We ran r2SCAN on Eu(SCN)2 (C2/c, #15) and found that its mean phonon frequency (Eu) is 84 cm-1, its mean phonon frequency (C) is 750 cm-1, its mean phonon frequency (N) is 545 cm-1 and its mean phonon frequency (S) is 234 cm-1. When Ag2ScGaS4 (I-4, #82) is calculated with r2SCAN, the mean phonon frequency (Ag) is 65 cm-1, the mean phonon frequency (Sc) is 225 cm-1, the mean phonon frequency (Ga) is 177 cm-1 and the mean phonon frequency (S) is 247 cm-1. We ran r2SCAN+U on Ca2Mo3O8 (P6_3mc, #186) and found that its mean phonon frequency (Ca) is 229 cm-1, its mean phonon frequency (Mo) is 228 cm-1 and its mean phonon frequency (O) is 436 cm-1. We ran r2SCAN+rVV10 on YAg3Te3 (R-3, #148) and found that its mean phonon frequency (Ag) is 73 cm-1, its mean phonon frequency (Y) is 115 cm-1 and its mean phonon frequency (Te) is 105 cm-1. When Ca3Mn(SO4)2(OH)6·3H2O (P6_3/mmc, #194) is calculated with r2SCAN+U, the mean phonon frequency (Ca) is 207 cm-1, the mean phonon frequency (Mn) is 347 cm-1, the mean phonon frequency (H) is 1680 cm-1, the mean phonon frequency (S) is 689 cm-1 and the mean phonon frequency (O) is 458 cm-1. We ran r2SCAN on Ta12O29 (C2/m, #12) and found that its mean phonon frequency (Ta) is 187 cm-1 and its mean phonon frequency (O) is 442 cm-1. When CaCuN (P42/mmc) is calculated with r2SCAN, the mean phonon frequency (Ca) is 211 cm-1, the mean phonon frequency (Cu) is 176 cm-1 and the mean phonon frequency (N) is 431 cm-1. When BaGdFe2O5 (Pmma, #51) is calculated with r2SCAN+U, the mean phonon frequency (Ba) is 96 cm-1, the mean phonon frequency (Gd) is 120 cm-1, the mean phonon frequency (Fe) is 248 cm-1 and the mean phonon frequency (O) is 372 cm-1. When Ag6PdF12 (R-3, #148) is calculated with r2SCAN, the mean phonon frequency (Ag) is 106 cm-1, the mean phonon frequency (Pd) is 255 cm-1 and the mean phonon frequency (F) is 230 cm-1. We ran r2SCAN+rVV10 on K4ZrTe4 (P4_2/nmc, #137) and found that its mean phonon frequency (K) is 97 cm-1, its mean phonon frequency (Zr) is 185 cm-1 and its mean phonon frequency (Te) is 78 cm-1. When Na3Mg(CO3)2Cl (Fd-3, #203) is calculated with r2SCAN, the mean phonon frequency (Na) is 178 cm-1, the mean phonon frequency (Mg) is 327 cm-1, the mean phonon frequency (C) is 1024 cm-1, the mean phonon frequency (O) is 513 cm-1 and the mean phonon frequency (Cl) is 124 cm-1. We ran r2SCAN+rVV10 on Li(O2)4 (R-3m, #166) and found that its mean phonon frequency (Li) is 305 cm-1 and its mean phonon frequency (O) is 379 cm-1. When Sr3CaCoO6 (R-3c, #167) is calculated with r2SCAN+U, the mean phonon frequency (Sr) is 147 cm-1, the mean phonon frequency (Ca) is 267 cm-1, the mean phonon frequency (Co) is 322 cm-1 and the mean phonon frequency (O) is 379 cm-1. We ran r2SCAN on BaCdAsF (P4/nmm) and found that its mean phonon frequency (Ba) is 93 cm-1, its mean phonon frequency (Cd) is 95 cm-1, its mean phonon frequency (As) is 137 cm-1 and its mean phonon frequency (F) is 217 cm-1. We ran r2SCAN on Y3NiAlS7 (P63) and found that its mean phonon frequency (Y) is 136 cm-1, its mean phonon frequency (Ni) is 153 cm-1, its mean phonon frequency (Al) is 344 cm-1 and its mean phonon frequency (S) is 243 cm-1. We ran r2SCAN on TmPd2Si2 (I4/mmm, #139) and found that its mean phonon frequency (Tm) is 88 cm-1, its mean phonon frequency (Pd) is 132 cm-1 and its mean phonon frequency (Si) is 306 cm-1. We ran r2SCAN+rVV10 on Cs4SrI6 (R-3c, #167) and found that its mean phonon frequency (Cs) is 51 cm-1, its mean phonon frequency (Sr) is 109 cm-1 and its mean phonon frequency (I) is 59 cm-1. When black dioptase (CuSiO3) is calculated with r2SCAN, the mean phonon frequency (Cu) is 219 cm-1, the mean phonon frequency (Si) is 586 cm-1 and the mean phonon frequency (O) is 524 cm-1. When Ag(NO3)2 (P2_1/c, #14) is calculated with r2SCAN+rVV10, the mean phonon frequency is 540 cm-1, the Debye temperature of the mean phonon frequency is 1036 K, the widest phonon gap is 392 cm-1, the zero point energy is 100.4 meV/atom and the isochoric specific heat at 298 K is 0.606 J/(g K). We ran r2SCAN+rVV10 on Rb2CuVS4 (Fddd, #70) and found that its mean phonon frequency (Rb) is 74 cm-1, its mean phonon frequency (Cu) is 142 cm-1, its mean phonon frequency (V) is 319 cm-1 and its mean phonon frequency (S) is 237 cm-1. When KNa2BO3 (Pmmn) is calculated with r2SCAN, the mean phonon frequency (K) is 122 cm-1, the mean phonon frequency (Na) is 224 cm-1, the mean phonon frequency (B) is 887 cm-1 and the mean phonon frequency (O) is 433 cm-1. We ran r2SCAN+rVV10 on YbIn2Se4 (Cccm, #66) and found that its mean phonon frequency (Yb) is 62 cm-1, its mean phonon frequency (In) is 120 cm-1 and its mean phonon frequency (Se) is 133 cm-1. When LiIO4 (P2_1/c, #14) is calculated with r2SCAN, the mean phonon frequency (Li) is 324 cm-1, the mean phonon frequency (I) is 232 cm-1 and the mean phonon frequency (O) is 409 cm-1. When Fe14O15 (P-1, #2) is calculated with r2SCAN+U, the mean phonon frequency (Fe) is 204 cm-1 and the mean phonon frequency (O) is 388 cm-1.